Computed values

Within optB86b-vdW, zircon-type ytterbium phosphate is found to have a cell volume of 283.4 Å³, a number of atoms in the cell of 24 and a volume per atom of 11.81 Å³.

Within SevenNet-0+D3(BJ) (machine-learned potential), monoclinic Ag3RbS2 (space group C2/m) is found to have a cell volume (Z = 4) of 537.0 Å³.

CsLi2SeBr (space group I4mm) was studied in r2SCAN+rVV10, where its cell volume equals 267.1 Å³, its number of atoms in the cell equals 10 and its volume per atom equals 26.71 Å³.

trigonal Au2Sb (space group P-3m1) was studied in r2SCAN+rVV10, where its cell volume (3 atoms) equals 65.16 Å³.

tetragonal Na3O8Ta (space group I-42m) was studied in MACE-MPA-0 (machine-learned potential) (remark: doubtful: it relaxed to a cell whose proportions differ from the given one's by over 8%), where its cell volume equals 322.7 Å³ and its number of formula units Z equals 2.

Within GFN1-xTB (tight binding), monoclinic S4TiW (space group Cm) (remark: doubtful: it relaxed to a cell whose proportions differ from the given one's by over 8%) is found to have a cell volume of 200.3 Å³, a number of atoms in the cell of 12 and a volume per atom of 16.69 Å³.

monoclinic Ga2InNi6 (space group C2/m) was studied in PBEsol, where its cell volume equals 218.0 Å³ and its number of atoms in the cell equals 18.

orthorhombic CuIn2 (space group Amm2) was studied in PBEsol, where its cell volume equals 257.5 Å³ and its number of atoms in the cell equals 12.

CsCl-type ZnZr was studied in r²SCAN, where its cell volume (2 atoms) equals 36.70 Å³.

Within PET-OMat-S (machine-learned potential), orthorhombic KNa2P (space group Pmmn) is found to have a cell volume (8 atoms) of 230.1 Å³.

hexagonal Ni48Rh15Y (space group P-6m2) was studied in r²SCAN, where its cell volume (Z = 1) equals 745.6 Å³.

NaNiH3 (space group Pm-3m) was studied in r2SCAN+rVV10, where its cell volume equals 37.70 Å³, its number of atoms in the cell equals 5 and its volume per atom equals 7.540 Å³.

Within r2SCANh, monoclinic Cr3MnO8Zn2 (space group P2/c) is found to have a cell volume of 288.4 Å³ and a number of atoms in the cell of 28.

K2Na2OSe (space group P4mm) was studied in MACE-MPA-0 (machine-learned potential), where its cell volume equals 141.8 Å³, its number of formula units Z equals 1 and its volume per atom equals 23.64 Å³.

Within r2SCAN+rVV10, orthorhombic CuSe3TeTl (space group Cmcm) is found to have a cell volume (24 atoms) of 587.3 Å³.

rhombohedral CsOsF6 (cesium hexafluoroosmate(V)) (space group R-3) was studied in GAM, where its cell volume (hexagonal axes, 24 atoms) equals 452.4 Å³ and its volume per atom equals 18.85 Å³.

Within PBEsol, Nb3V3Mo6Si4 (space group P1) is found to have a cell volume (16 atoms) of 229.6 Å³.

Within r2SCAN+rVV10, triclinic C18H12N2O6 (space group P-1) is found to have a cell volume of 739.5 Å³ and a number of formula units Z of 2.

BaCo2B2O6 (space group I4/mcm) was studied in PBE+U, where its cell volume equals 634.0 Å³ and its number of formula units Z equals 4.

half-Heusler AsCoZr was studied in SCAN0, where its cell volume equals 189.0 Å³, its number of formula units Z equals 4 and its volume per atom equals 15.75 Å³.

orthorhombic Sb3TeTi12 (space group Pmmm) was studied in r²SCAN, where its cell volume equals 284.2 Å³ and its number of formula units Z equals 1.

tetragonal ordered Mg0.8Zn0.2Ag (space group P4/mmm) was studied in r²SCAN, where its cell volume equals 174.8 Å³, its number of atoms in the cell equals 10 and its volume per atom equals 17.48 Å³.

Within r²SCAN, WReBeC2 (space group R-3m) is found to have a cell volume (hexagonal axes) of 287.1 Å³ and a number of formula units Z of 6.

orthorhombic platinum silicide (space group Pnma) was studied in PET-MAD-S 1.6 (machine-learned potential), where its cell volume (8 atoms) equals 121.3 Å³ and its volume per atom equals 15.16 Å³.

rhombohedral Ge3Li8Zn2 (space group R-3c) was studied in r²SCAN, where its cell volume (hexagonal axes) equals 1178 Å³, its number of formula units Z equals 6 and its volume per atom equals 15.10 Å³.

hexagonal AsBaLi (space group P-6m2) was studied in PBEsol, where its cell volume equals 79.34 Å³ and its number of formula units Z equals 1.

Within PBEsol, cubic H3MnNa (space group Pm-3m) (remark: not the ground state) is found to have a cell volume of 50.36 Å³ and a number of atoms in the cell of 5.

Fe3Sb (space group Pm-3n) was studied in r²SCAN, where its cell volume (8 atoms) equals 111.7 Å³.

Within BEEF-vdW, orthorhombic AgAu5 (space group Cmmm) is found to have a cell volume of 223.2 Å³ and a number of atoms in the cell of 12.

Zr9N10 (space group P63/mmc) was studied in r²SCAN, where its cell volume equals 464.7 Å³ and its number of formula units Z equals 2.

Within r2SCAN+U+rVV10, Fr3MnO4 (space group Imm2) is found to have a cell volume (16 atoms) of 385.6 Å³.

Within PBEsol, cubic Mn2NbW (space group Pm-3m) is found to have a cell volume (Z = 4) of 214.7 Å³.